The (101) surface plane of KMnF$_4$·H$_2$O in C2/c (K-terminated, with FH beneath) was studied in r2SCAN+U, where its moment within spheres of topmost atoms (Mn) equals 3.23 μB.
The (10$\bar{1}$0) surface plane of chromium diboride in P6$_3$/mmc (terminated by B (out of Cr$_2$B$_3$), with half a plane of B, Cr$_2$B$_2$ (out of Cr$_2$B$_3$) and Cr$_2$B$_3$ beneath) was studied in DFT (r2SCAN), where its moment within spheres of topmost atoms (Cr) equals 0.79 μB.
The (112) surface plane of manganese chromate in Cmcm (O-terminated, with O beneath) was studied in r2SCAN+U, where its moment within spheres of topmost atoms (Cr) equals 0.14 μB and its moment within spheres of topmost atoms (Mn) equals 3.97 μB.
The (001) surface plane of CoInS$_3$Ti in P2$_1$/m (S-terminated, with TiS beneath) was studied in DFT (r2SCAN), where its moment within spheres of topmost atoms (Co) equals 1.71 μB.
The (001) surface plane of Au$_2$F$_8$Ni in P2$_1$/c (F-terminated, with F and Au beneath) was studied in r2SCAN+U, where its moment within spheres of topmost atoms (Ni) equals 1.72 μB.
Within r2SCAN+U, the (010) surface plane of MnNbO$_8$Sn$_2$ in Cmmm (terminated by 2 O, with MnSn$_2$NbO$_4$ beneath) is found to have a moment within spheres of topmost atoms (Mn) of 3.55 μB.
The (11$\bar{2}$0) surface plane of CrF$_6$In in R$\bar{3}$ (F-terminated, with F and F beneath) was studied in r2SCAN+U, where its moment within spheres of topmost atoms (Cr) equals 2.26 μB.
Within r2SCAN+U, the (10-12) surface of ZnNiPdF6 in P-31c (ending in 2 F over 2 F and ZnNi) is found to have a moment within spheres of topmost atoms (Ni) of 1.69 μB.
Within DFT (r2SCAN), the (110) surface plane of CuSb$_2$Ti$_5$ in I4/mcm (terminated by half a plane of Ti$_2$Sb$_2$, with 2 Ti beneath) is found to have a moment within spheres of topmost atoms (Ti) of 0.03 μB.
Within r2SCAN+rVV10, the (100) surface plane of C$_2$H$_8$Cl$_2$CuN$_4$ in C2/c (CuNCl-terminated, with N beneath) is found to have a moment within spheres of topmost atoms (Cu) of 0.46 μB.
Within DFT (r2SCAN), the (113) surface plane of Ce$_2$In$_8$Ir in P4/mmm (terminated by 2 In, with CeIn beneath) is found to have a moment within spheres of topmost atoms (Ce) of 1.07 μB.
Within DFT (r2SCAN), the (100) surface plane of AlGd in Pbcm (Al-terminated, with Gd beneath) is found to have a moment within spheres of topmost atoms (Gd) of 7.37 μB.
The (001) surface plane of H$_2$O$_5$V$_2$ in C2/m (H-terminated, with O beneath) was studied in r2SCAN+U+rVV10, where its moment within spheres of topmost atoms (V) equals 0.80 μB.
Within r2SCAN+U, the (01$\bar{1}$5) surface plane of As$_2$BaNi$_2$O$_8$ in R$\bar{3}$ (O-terminated, with O beneath) is found to have a moment within spheres of topmost atoms (Ni) of 1.64 μB.
Within DFT (r2SCAN), the (100) surface plane of O$_6$Ta$_2$Ti in P4$_2$/mnm (terminated by 3 O, with TiTa$_2$ beneath) is found to have a moment within spheres of topmost atoms (Ti) of 0.57 μB.
The (001) surface plane of Fe$_2$Si$_2$Tm in I4/mmm (terminated by half a plane of Tm, with Si beneath) was studied in DFT (r2SCAN) (remark: 4f moments left out), where its moment within spheres of topmost atoms (Fe) equals 2.50 μB.